Q: What does r2SCAN give for monoclinic CaGa$_4$O$_7$ (C2/c)?
A: The strongest infrared line is 478 cm-1, the strongest infrared line's intensity is 903 km/mol, the total infrared intensity is 6799 km/mol and the highest polar longitudinal frequency is 833 cm-1.